First-principles data

CuMoO4 (copper molybdate) in C2/c, No. 15 | DFT-PBEsol | unit cell volume: 278.4 Å³ | number of atoms in the cell: 24
GaBiO3 in I4/mcm, No. 140 | DFT-PBE | unit cell volume (20 atoms): 239.4 Å³
SiGeO4 in C2/c | r2SCAN+rVV10 | conventional cell volume: 585.5 Å³ | number of formula units Z: 8
RhNbGe in F-43m, No. 216 | MS2 | unit cell volume (12 atoms): 207.3 Å³ | volume per atom: 17.28 Å³
ordered Sn0.5Ge0.5 in R-3m, No. 166 | PET-OMAD-S (machine-learned potential) | conventional cell volume (hexagonal axes, 12 atoms): 345.2 Å³
P2Te3 in R-3m | HSE06+D3 | cell volume V (hexagonal axes): 356.1 Å³ | number of formula units Z: 3
Hg5SeTe4 in R3m, No. 160 | DFT-r2SCAN | cell volume V (hexagonal axes): 1032 Å³ | number of formula units Z: 3
Zr2Cu2GeSiSb2 in P-4m2 | DFT-PBEsol | volume of the conventional unit cell: 143.3 Å³ | number of formula units Z: 1